Within v2-sregTM, Au4Ni3 (Cm) (remark: another spin order may be lower) is found to have a magnetic moment of 1.38 μB per formula unit. CsPuHCl6 (P1) was studied in r2SCAN+rVV10, where its magnetic moment equals 4.00 μB per formula unit. Within DFT-r2SCAN, TaMoO (Cmc21) (remark: the magnetic order is undecided) is found to have a magnetic moment of 0.28 μB per formula unit. Within WC, AlCoNiRu (F-43m) (remark: another spin order may be lower) is found to have a magnetic moment of 1.77 μB per formula unit. B4C2SrTh (R-3m) was studied in DFT-r2SCAN, where its magnetic moment equals 0.00 μB per formula unit. Within r2SCAN+rVV10, In3C5F5 (P1) is found to have a magnetic moment of 0.00 μB per formula unit. Within DFT-r2SCAN, AlN3O9 (P-3c1) is found to have a magnetic moment of 0.00 μB per formula unit. Within DFT-r2SCAN, MnPt6Rh5 (Immm) is found to have a magnetic moment of 0.00 μB per formula unit. Al2Co4CrMn (R-3m) was studied in DFT-PBEsol (remark: another spin order may be lower), where its magnetic moment equals 7.00 μB per formula unit. H9Mg2Ni6Re (P-31m) was studied in DFT-r2SCAN, where its magnetic moment equals 0.00 μB per formula unit. Within DFT-r2SCAN, Ag10Ge4Ta10Zn17 (P4/m) is found to have a magnetic moment of 0.00 μB per formula unit. CoCuF6Rb (Cc) was studied in r2SCAN+U, where its magnetic moment equals 0.00 μB per formula unit.